DFT (PBEsol) run on Hf2CrCN2 [I4mm, #107] finished: volume of the unit cell = 130.9 Å³, number of atoms in the cell = 12
PET-OMAD-S (machine-learned potential) run on TiSi3O8 [C2/m, #12] finished: cell volume V (24 atoms) = 202.8 Å³
r2SCAN meta-GGA run on Cs2LiScCl6 [Fm-3m] finished: volume of the conventional unit cell (Z = 4) = 1084 Å³
DFT (PBEsol) run on Ta2Al3C4 [P63/mmc] finished: unit cell volume = 199.3 Å³, number of atoms in the cell = 18
r2SCAN meta-GGA run on Ba6Mo2N6O [R-3, #148] finished: volume of the conventional unit cell (hexagonal axes) = 1004 Å³, number of formula units Z = 3
r2SCAN+U run on CrV3O8 [C2/m] finished: unit cell volume (24 atoms) = 235.0 Å³, volume per atom = 9.790 Å³
revPBE+D3 run on BaNd2ZnO5 [I4/mcm, #140] finished: unit cell volume = 530.6 Å³, number of atoms in the cell = 36
DFT (PBEsol) run on Ga3N2As [P3m1, #156] finished: cell volume V (Z = 1) = 88.07 Å³